DFT results

At the r2SCAN+rVV10 level, niobium(II) oxide [Pm3̄m] shows a cell volume of 74.58 Å³, a number of formula units Z of 3 and a volume per atom of 12.43 Å³. At the r2SCAN meta-GGA level, AgZn₅C₃ [P1̄] shows a unit-cell volume of 968.4 Å³ and a number of atoms in the cell of 72. According to r2SCAN meta-GGA, Ga₁₂Al₆Sn [R3̄m] has a unit cell volume (hexagonal axes) of 1063 Å³ and a number of atoms in the cell of 57. According to DFT (PBEsol), La2Zn6Ge3 [P-62m] has a volume of the conventional unit cell of 205.1 Å³, a number of formula units Z of 1 and a volume per atom of 18.64 Å³. According to DFT (PBEsol), Y₂CuAgSe₄ [Pm] has a unit cell volume (8 atoms) of 188.7 Å³. According to DFT (PBEsol), LiSbO₂ [P4/nmm] has a unit cell volume of 104.1 Å³ and a number of atoms in the cell of 8. According to EAM (force field), Fe2CoNi2 [R-3m] has a unit-cell volume (hexagonal axes) of 167.6 Å³, a number of formula units Z of 3 and a volume per atom of 11.17 Å³. According to DFT (PBE), ordered MgSn₀.₅Si₀.₅N₂ [I4̄] has a conventional cell volume of 199.6 Å³ and a number of atoms in the cell of 16. At the DFT (PBEsol) level, L12 LuAl₃ [Pm3̄m] shows a volume of the conventional unit cell (Z = 1) of 71.17 Å³. According to PET-MAD-S 1.6 (machine-learned potential), B19 WIr [Pmma] has a volume of the unit cell of 59.72 Å³, a number of formula units Z of 2 and a volume per atom of 14.93 Å³. At the PET-MAD-S 1.6 (machine-learned potential) level, Ta₂TiGe₃C₆ [P3m1] shows a unit cell volume (Z = 1) of 155.4 Å³ and a volume per atom of 12.95 Å³. According to PET-OMat-S+D3(BJ) (machine-learned potential), Ga₄AlN₅ [Cm] has a volume of the unit cell of 225.7 Å³ and a number of formula units Z of 2.